We ran PBEsol + SOC on Pd4Au3In (I4/mmm) and found that its unscreened plasma energy ħω_pl is 4.0 eV, its RMS Fermi speed is 0.72 ×10⁶ m/s, its spin-summed Fermi-level DOS is 0.18 per eV per atom, its λ<sub>ep</sub> is 0.08, its λ<sub>tr</sub> is 0.07 and its phonon energy at which the cumulative transport electron-phonon coupling reaches half its total is 12 meV.
When Zn<sub>3</sub>Mn<sub>2</sub>O<sub>5</sub> (No. 36) is calculated with DFT (r2SCAN), the modulus of rigidity is 32 GPa and the E is 89 GPa.
We ran r2SCAN+rVV10 on YPuI<sub>4</sub> (No. 10) and found that its magnetic polarization J is 0.36 T and its spin polarization at the Fermi level is 46 %.
We ran r2SCAN+rVV10 on Sr<sub>3</sub>PbSeS<sub>3</sub> (No. 123) and found that its theoretical bandgap energy is 1.4 eV.
We ran r2SCAN and HSE06 on Bi<sub>2</sub>CuO<sub>4</sub> (No. 108) (remark: signs depend on the cell's orientation) and found that its piezoelectric strain coefficient d<sub>15</sub> is -26.8 pC/N, its piezoelectric strain coefficient d<sub>31</sub> is -4.4 pC/N and its piezoelectric strain coefficient d<sub>33</sub> is -5.9 pC/N.
We ran WC on the (100) surface of SrLaAgSe3 (P21/m) (15.3 Å film) and found that its surface IP is 4.9 eV.
We ran r2SCAN+rVV10 on NaSn(C<sub>2</sub>O<sub>4</sub>)F·H<sub>2</sub>O (No. 2) and found that its 24 component of the elastic stiffness tensor in Voigt notation is -0.8 GPa, its 25 component of the elastic stiffness tensor in Voigt notation is -5.0 GPa, its 26 component of the elastic stiffness tensor in Voigt notation is 0.4 GPa, its 34 component of the elastic stiffness tensor in Voigt notation is -6.6 GPa, its 35 component of the elastic stiffness tensor in Voigt notation is -5.4 GPa and its 36 component of the elastic stiffness tensor in Voigt notation is 1.4 GPa.
When NiRuZnGe (No. 47) is calculated with DFT (r2SCAN), the plasma frequency ω<sub>p</sub> is 4.72 eV, the Fermi-surface rms average of v<sub>F</sub> is 5.29 ×10⁵ m/s, the bulk resistivity × electron mean free path is 13.6 ×10⁻¹⁶ Ω m², the minimum plasma frequency is 3.93 eV, the highest plasma frequency ω<sub>p</sub> in any direction is 5.37 eV and the product of resistivity and electron mean free path along the most favourable axis is 11.8 ×10⁻¹⁶ Ω m².
When PuMoF<sub>6</sub> (No. 12) is calculated with r2SCAN+U, the E_above_hull is 94 meV/atom, the crystallographic density D<sub>x</sub> is 6.77 g/cc and the formation energy with SOC is -3.386 eV/atom.
When a S atom occupying a F lattice site in SrPdF<sub>6</sub> (No. 148) (1 in 24) is calculated with MS-B86bl (remark: doubtful: it includes the strain energy of another functional's geometry), the energy of substitution is 3.7 eV.
We ran DFT (r2SCAN) on Cs2KNpO4 (P2/m) and found that its minimum Np–O interatomic distance is 1.97 Å, its minimum K–O interatomic distance is 2.71 Å and its minimum Cs–O interatomic distance is 2.95 Å.
When LaAsTe (101) (No. 62) (terminated by LaTe over Te, from the bulk band edges) is calculated with r2SCAN+rVV10, the surface electron affinity (EA) is 3.9 eV.
When ordered Sc<sub>2</sub>Mo<sub>0.5</sub>W<sub>0.5</sub>O<sub>6</sub> (No. 38) is calculated with DFT (r2SCAN), the m<sub>e</sub>* is 2.51 m₀.
We ran DFT (r2SCAN) on the 99Ru Mössbauer resonance in BaCoRuP<sub>2</sub> (No. 119) and found that its chemical isomer shift of Ru relative to ruthenium metal is -0.24 mm/s, its quadrupole coupling eQV_zz at the Ru site is 0.21 mm/s, its electric field gradient V<sub>zz</sub> at Ru is 2.66 ×10²¹ V/m² and its ruthenium electric field gradient (EFG) asymmetry parameter is 0.00.
We ran r2SCAN + SOC on ordered Sr<sub>0.8</sub>Ca<sub>0.2</sub>Te (No. 139) and found that its intrinsic Seebeck coefficient at 900 K with DOS scattering is -243 uV/K.
We ran DFT (r2SCAN) on SrYMg2 (P4/mmm) and found that its real part ε<sub>1</sub> of the complex permittivity for 633 nm light is -3.6 and its imaginary permittivity ε″ at 633 nm is 9.5.
When NbV<sub>6</sub>Sn<sub>6</sub> (No. 191) is calculated with DFT (r2SCAN), the optical absorption per unit volume of a small spherical particle in water between 400 and 700 nm is 13 μm²/μm³ and the optical absorption per unit volume of a small spherical particle in water between 700 and 1350 nm is 4.6 μm²/μm³.
We ran r2SCAN with HSE06 band edges on an interstitial H atom in Ca<sub>2</sub>Hf<sub>7</sub>O<sub>16</sub> (No. 148) (remark: further charges may be stable) and found that its (-/+) transition level above the valence band is 3.40 eV and its (-/+) transition level below the conduction band is 2.58 eV.
When β-NaGaO<sub>2</sub> is calculated with DFT (r2SCAN), the lattice thermal conductivity along the a axis at 300 K from the Boltzmann transport equation with r2SCAN is 7.97 W/(m·K), the κ<sub>ph</sub>(300 K) parallel to b from the Peierls–Boltzmann equation at the r²SCAN level is 10.52 W/(m·K), the lattice thermal conductivity κ<sub>L</sub> in the c direction at 300 K from the phonon BTE with the r2SCAN functional is 9.71 W/(m·K), the Λ at κ<sub>cum</sub>/κ<sub>L</sub> = 0.5 (r2SCAN phonon BTE, 300 K) is 51.8 nm, the average lattice thermal conductivity κ<sub>L</sub> at 300 K without isotope scattering (Boltzmann transport equation, r2SCAN) is 9.45 W/(m·K) and the proportion of heat-carrying phonon scattering due to four-phonon interactions in an r2SCAN BTE calculation at 300 K is 7.9 %.
When LuCuO3 (Pnma) is calculated with DFT (r2SCAN), the vibrational free energy F<sub>vib</sub> at T = 50 K is 64 meV/atom, the vibrational free energy F<sub>vib</sub> at T = 100 K is 62 meV/atom, the vibrational free energy F<sub>vib</sub> at T = 200 K is 53 meV/atom, the vibrational free energy F<sub>vib</sub> at T = 298 K is 36 meV/atom, the vibrational free energy F<sub>vib</sub> at T = 600 K is -53 meV/atom and the vibrational free energy F<sub>vib</sub> at T = 1000 K is -226 meV/atom.
We ran DFT (r2SCAN) on ordered Na<sub>0.5</sub>Li<sub>0.5</sub>O (No. 194) and found that its 11 component of the elastic stiffness tensor in Voigt notation is 137 GPa, its 12 component of the elastic stiffness tensor in Voigt notation is 40.3 GPa, its 13 component of the elastic stiffness tensor in Voigt notation is 29.3 GPa, its 33 component of the elastic stiffness tensor in Voigt notation is 150 GPa and its 44 component of the elastic stiffness tensor in Voigt notation is 36.3 GPa.
When the 121Sb Mössbauer spectrum of KAgSbBr5 (C2/c) is calculated with r2SCAN+rVV10, the antimony isomer shift referenced to InSb is -9.60 mm/s, the quadrupole coupling eQV_zz at the Sb site is -2.69 mm/s, the electric field gradient V<sub>zz</sub> at Sb is 6.13 ×10²¹ V/m² and the antimony electric field gradient (EFG) asymmetry parameter is 0.51.
When Ba<sub>4</sub>As<sub>2</sub>S (No. 122) is calculated with r2SCAN + SOC, the intrinsic Seebeck coefficient at 900 K with DOS scattering is -610 uV/K.
When C<sub>7</sub>H<sub>3</sub>KN<sub>2</sub>O<sub>6</sub> (No. 15) is calculated with r2SCAN+rVV10, the E_above_hull is 507 meV/atom, the cohesive energy (E<sub>coh</sub>) is 5.09 eV/atom and the crystallographic density D<sub>x</sub> is 1.92 g/cc.